1. PbZrO3 (lead zirconate) in Cm, no. 8, electrons: HSE06 + SOC maximum S²σ/τ at 600 K for abs(S) ≥ 100 μV/K 7.4 ×10¹⁰ W/(m K² s), maximum S²σ/τ at 900 K for abs(S) ≥ 100 μV/K 15 ×10¹⁰ W/(m K² s)
2. NiAl in P213: r2SCAN DOS(EF) 0.27 per eV per atom
3. Sr2PdO4 in Pbam, (010) surface, 4.9 Å film: HSE06+BSE electron–hole binding energy of the lowest direct excitonic state 1.483 eV, lowest dipole-allowed exciton energy 1.495 eV
4. CaPdIn2 in Cmcm: r2SCAN main component Vzz of the EFG tensor at Ca 2.49 ×10²¹ V/m², asymmetry parameter of the electric field gradient at Ca 0.76, magnitude of the Ca quadrupole coupling constant 2.45 MHz, highest Ca NQR frequency 0.494 MHz, main component Vzz of the EFG tensor at In 7.79 ×10²¹ V/m², asymmetry parameter of the electric field gradient at In 0.43
5. Pd3CuIn2 intermetallic in P3m1, no. 156: SevenNet-0 (machine-learned potential) enthalpy of formation -0.14 eV/atom
6. IrNiIn4 in P4/mmm: PET-OMat-S (machine-learned potential) frequency of the lowest Γ-point optical mode (negative values denote imaginary frequencies) 79.28 cm⁻¹
7. NaInI2 in R3m: r2SCAN+rVV10 energy spacing of the two uppermost valence bands 1.09 eV
8. gold germanide (AuGe4) in Ccce, no. 68, compare: elements: PBEsol volume calculated with the PBEsol functional 18.66 Å³/atom, formation energy calculated with the PBEsol functional 0.092 eV/atom